DFT results

formula	space group	case	functional	remark	result	experiment
Pd$_3$S (100) surface	Cmcm	11.0 Å thick film	HSE06	doubtful: it includes the strain energy of another functional's geometry	surface energy γ 1.2 J/m2	-
RbMgAuSe$_2$	Cmme	for T = 300 K	r2SCAN+rVV10	-	κ$_L$ along a 0.99 W m-1 K-1; lattice thermal conductivity κ$_l$ in the b direction 0.42 W m-1 K-1; lattice thermal conductivity along [001] 0.55 W m-1 K-1	-
InSiS3	P-31m	-	r2SCAN+rVV10	-	crystallographic density D$_x$ 3.64 g/cm^3; energy relative to the most stable decomposition products -1 meV per atom; E$_{coh}$ 4.06 eV per atom	-
SiP$_2$O$_7$	P6$_3$/m	-	r2SCAN	-	electron polaron coupling constant α 1.86; stabilisation energy of the electron polaron 208 meV; conduction-band polaron mass 0.75 m₀; Fröhlich polaron coupling constant for holes 4.03; polaron binding energy for holes 465 meV; hole effective mass including the polaron correction 8.6 m₀	-
Ba$_4$AuBi$_2$	R-3m	-	r2SCAN+rVV10	-	bulk resistivity times mean free path along the axis where the product is largest 41.4 ×10⁻¹⁶ Ω m²	-
Ti$_2$MnPd$_2$CoAl$_2$	P-4m2	-	PBEsol	-	crystallographic density D$_x$ 7.394 g/cm^3; average nearest-neighbor distance ⟨d$_{NN}$⟩ 2.588 Å; a-axis length 4.211 Å; c-axis length 6.033 Å; mean distance between the palladium site and the 8 closest atoms 2.590 Å	-
Ni$_2$V$_2$O$_7$	C2/m	-	r2SCAN+rVV10	-	G 51 GPa; modulus of elasticity 136 GPa	-
Ga$_2$Al$_3$Sb$_4$P	Cm	-	r2SCAN	-	average volume per atom 27 A^3/atom	-
Ga$_2$Hf$_2$O$_7$	C2/m	-	SCAN	doubtful: it includes the strain energy of another functional's geometry	formation energy per atom -2.8 eV per atom	-
Nb$_3$Mn$_7$FeIn	P3m1	-	r2SCAN	-	magnetization M 0.0 μB/atom	-
CaLaPTe	R3m	-	r2SCAN+rVV10	-	La–P nearest-neighbor distance 2.94 Å; Ca–P nearest-neighbor distance 3.01 Å; Ca–Te nearest-neighbor distance 3.18 Å	-
In$_2$Ga$_2$PAs$_3$	R3m	-	r2SCAN	-	average volume per atom 25 A^3/atom	-
W₂MoMnB₄	#25	-	r2SCAN	-	real permittivity ε′ at 633 nm -0.95; imaginary dielectric function ε$_2$(633 nm) 24	-
Mg$_4$Cu$_2$In	R-3m	-	r2SCAN+SOC	-	near-Fermi-level density of states (DOS, window half-width ≈ 0.2 eV) 0.331 states/eV per atom	-
BaMg$_9$Ga$_2$	I4$_1$/amd	-	r2SCAN	-	bulk resistivity times mean free path along the axis where the product is largest 30.7 ×10⁻¹⁶ Ω m²	-
GdCuS$_2$	P2$_1$/c	-	r2SCAN	-	bulk modulus K 84 GPa	-
Zr$_6$CN$_2$	P-31m	-	r2SCAN	-	crystallographic density D$_x$ 6.50 g/cm^3	-
Hf2ZnNi3Al2	P-4m2	-	PET-OMat-S (machine-learned potential)	-	average volume per atom 14 A^3/atom	-
BaSr2Sn6	P6/mmm	-	r2SCAN	-	450 nm reflectance 44 %; 550 nm reflectance 52 %; 633 nm reflectance 55 %; 650 nm reflectance 54 %	-
CuO	P4$_2$/mmc	-2.4% [100] uniaxial strain, lateral dimensions fixed	LDA	-	lowest zone-center optical phonon frequency (negative if imaginary) 176.8 cm⁻¹	-
Ba$_2$CaBi$_2$	Cmc2$_1$	n-type carriers	r2SCAN + spin-orbit coupling	The undoped crystal's own electrons and holes change the coefficient by 10 μV/K or more up to 10¹⁸ per cm³ at 900 K, and the second set's often at heavier doping and lower temperature too. Those values hang on the gap, and on giving electrons and holes the same relaxation time. r2SCAN usually makes a gap too narrow	thermopower S with 1e+18 carriers/cm³ at room temperature -386 uV/K; thermopower S with 1e+19 carriers/cm³ at room temperature -197 uV/K; thermopower S with 1e+20 carriers/cm³ at room temperature -63 uV/K; thermopower S with 1e+21 carriers/cm³ at room temperature -39 uV/K	-
BaSF	C2/m	missing S atom (VS), optimal growth conditions for forming the defect	r2SCAN with HSE06 band edges	-	formation energy in the 0 charge state with the Fermi level at the valence band maximum 0.76 eV	-
La$_7$Ag$_2$Te$_2$	Imm2	-	r2SCAN	-	La–Ag nearest-neighbor distance 3.09 Å; La–Te nearest-neighbor distance 3.30 Å	-
CmSbSe	P4/nmm	-	r2SCAN+rVV10	-	absolute local spin moment on curium including SOC 6.63 μ_B	-
Sr$_3$Co$_2$Ni$_4$P$_6$	Immm	-	r2SCAN	-	magnetization M 0.0 μB/atom	-
γ-Sr$_2$GeSe$_4$	-	-	r2SCAN+rVV10	-	crystallographic density D$_x$ 4.64 g/cm^3; energy relative to the most stable decomposition products -12 meV per atom; E$_{coh}$ 4.18 eV per atom	density = 4.66 g/cm³ (orthorhombic, calculated from lattice parameters)
PbZnS$_2$	R-3m	-	TASK	-	directional harmonic mean hole mass ⟨1/m$_h$*⟩⁻¹ 0.393 m₀	-
Sm$_3$GaO$_6$	Cmc2$_1$	-	r2SCAN	signs depend on the cell's orientation	ionic contribution to the electro-optic coefficient r$_{33}$ 1.44 pm/V; ionic contribution to the electro-optic coefficient r$_{23}$ -0.92 pm/V; ionic contribution to the electro-optic coefficient r$_{51}$ -0.84 pm/V; ionic contribution to the electro-optic coefficient r$_{13}$ -0.69 pm/V; ionic contribution to the electro-optic coefficient r$_{42}$ -0.54 pm/V	-
MoS$_2$/SnS van der Waals heterostructure	-	-	r2SCAN+rVV10	-	interlayer binding energy per unit area 19.6 meV/Å^2; interlayer separation 3.32 Å; interface dipole 0.174 eV	-
Ac2ZnCoO6	Fm-3m	-	r2SCAN+U	-	average volume per atom 12 A^3/atom	-
AgSbS	C2/m	-	PET-OMat-S (machine-learned potential)	-	formation energy per atom 0.0 eV per atom	-
beta-TaNO	-	Zn atom occupying a Ta lattice site (ZnTa), 1 out of 8	LDA	-	theoretical energy gap between occupied and unoccupied states 0.094 eV	-